Task: estimate the r²SCAN result for Cr3MnNa3Se8 (R-3m, #166).
Answer: mean Bader charge (Na) 0.85 e, mean Bader charge (Mn) 1.19 e, mean Bader charge (Cr) 1.29 e and mean Bader charge (Se) -0.95 e

Task: estimate the r2SCAN with HSE06 band edges result for Zr on La's site in LaVO4 (P21/c) (remark: further charges may be stable).
Answer: unpaired electrons (charge +1) 0.00 and unpaired electrons (charge 0) 1

Q: What does r2SCAN+U give for CoGaO6Te (P4_2nm, #102) (at a temperature of 600 K)?
A: The lattice thermal conductivity is 13 W/(m K), the isotopically pure lattice thermal conductivity is 13 W/(m K), the lattice thermal conductivity in 100 nm grains is 8.6 W/(m K), the lattice thermal diffusivity is 3.5 mm²/s, the isochoric heat capacity is 3.74 MJ/(m³ K) and the heat capacity weighted anharmonic linewidth percent of frequency is 1.7.

Q: What does r2SCAN+rVV10 give for AgIn2SbTe2 (Cmc2_1, #36) (at a temperature of 300 K)?
A: The cubic forces at classical thermal displacements percent of harmonic is 24, the four phonon percent of heat carrying phonons scattering is 25 and the tunnelling percent of conductivity is 7.